DFT results

Calculations on ILaN₂Th in I4mm, #107 with r2SCAN+rVV10 yield a magnetic moment of 0.00 μB/formula unit.